Computed values

* PuGaSn (space group P6/mmm): AM05 unit-cell volume 131.8 Å³, number of atoms in the cell 6
* titanium chromium manganese oxide (TiCr2MnO8) (space group Cm, #8): SevenNet-l3i5 (machine-learned potential) cell volume (Z = 2) 282.1 Å³
* Sr5BaSPo3Te2 (space group Cm, #8): DFT-HSE06 unit-cell volume 909.8 Å³, number of atoms in the cell 24
* L10 PdCo: RPBE volume of the conventional unit cell 27.40 Å³, number of atoms in the cell 2
* cobalt indium silicide (Co2In2Si3) (space group R-3m, #166): DFT-r2SCAN unit cell volume (hexagonal axes) 2041 Å³, number of atoms in the cell 126
* ZnP2 (space group Pna21): DFT-PBEsol unit cell volume (Z = 4) 231.9 Å³
* ReSn4Hg3Ag8Se16 (space group P1, #1): r2SCAN+rVV10 unit cell volume 865.0 Å³, number of formula units Z 1, volume per atom 27.03 Å³
* Li4Ni5Co3O16 (space group Cm): r2SCAN+U unit cell volume (56 atoms) 506.8 Å³
* intermetallic TaW (space group Amm2, #38): MACE-MPA-0 (machine-learned potential) conventional cell volume (Z = 6) 204.9 Å³, volume per atom 17.07 Å³
* CoSeBr (space group Pmmn): r2SCAN+rVV10 unit cell volume (6 atoms) 125.6 Å³
* NbZr5C6 (space group P-3m1): PET-OMAD-S (machine-learned potential) volume of the conventional unit cell 148.7 Å³, number of atoms in the cell 12
* Nb3GeC2 (space group P63/mmc, #194): DFT-r2SCAN cell volume V (12 atoms) 159.4 Å³
* hafnium zirconium ruthenium arsenide (HfZrRu2As2) (space group P-4m2, #115): r2SCAN+SOC unit cell volume 111.7 Å³, number of formula units Z 1, volume per atom 18.61 Å³
* B1 calcium monosulfide: revPBE+D3(BJ) unit-cell volume 178.5 Å³, number of atoms in the cell 8, volume per atom 22.32 Å³
* rock-salt MgS (space group Fm-3m): DFT-PBEsol cell volume (8 atoms) 138.9 Å³, volume per atom 17.36 Å³
* potassium tantalum vanadium sulfide (K2TaVS6) (space group P4/mmm, #123): SevenNet-0 (machine-learned potential) volume of the conventional unit cell 217.6 Å³, number of atoms in the cell 10
* intermetallic IrAgCu2Al4 (space group P3m1, #156): MACE-MPA-0 (machine-learned potential) unit cell volume 122.3 Å³, number of formula units Z 1, volume per atom 15.29 Å³
* intermetallic Ru11Ni (space group Pmm2, #25): DFT-PBE unit cell volume (12 atoms) 162.8 Å³, volume per atom 13.57 Å³
* Th2N2Se (space group P-3m1): DFT-PBE unit cell volume (Z = 1) 101.9 Å³
* zinc tantalate (ZnTa2O6) (space group Pbcn, #60): r2SCANh unit cell volume 405.0 Å³, number of atoms in the cell 36
* intermetallic Ni6Al5Pb (space group Cmmm, #65): r2SCAN+rVV10 unit cell volume 301.3 Å³, number of formula units Z 2
* dicobalt phosphide (Co2P) (space group Fm-3m, #225): PET-OMat-S (machine-learned potential) unit cell volume (Z = 4) 137.0 Å³
* intermetallic CrPt3 (space group P63/mmc, #194): r2SCAN+rVV10 cell volume (16 atoms) 234.0 Å³
* BaSiSb2 (space group P3m1, #156): MACE-MPA-0 (machine-learned potential) unit cell volume (Z = 1) 148.6 Å³
* intermetallic Mg4PdTl (space group I422, #97): DFT-HSE06 volume of the conventional unit cell 256.1 Å³, number of atoms in the cell 12
* Ca8SeSTe6 (space group Pmm2, #25): DFT-PBEsol unit-cell volume 576.3 Å³, number of atoms in the cell 16, volume per atom 36.02 Å³
* zinc aluminum arsenide (ZnAl8As9) (space group Imm2, #44): DFT-r2SCAN unit cell volume (36 atoms) 822.2 Å³
* lithium platinum arsenide (LiPtAs) (space group P4/nmm, #129): DFT-r2SCAN volume of the unit cell 98.82 Å³, number of atoms in the cell 6, volume per atom 16.47 Å³
* Ga3InPSb2As (space group Pmm2, #25): r2SCAN+D3(BJ) unit-cell volume (8 atoms) 208.3 Å³
* Cu2SnSiS4 (space group P3121): r2SCAN+rVV10 volume of the unit cell 473.8 Å³, number of formula units Z 3
* SiGe (space group P2/c, #13): DFT-PBE unit-cell volume 69.31 Å³, number of formula units Z 2, volume per atom 17.33 Å³
* Zn2SeS (space group Cm, #8): DFT (LDA) unit cell volume 323.6 Å³, number of atoms in the cell 16, volume per atom 20.23 Å³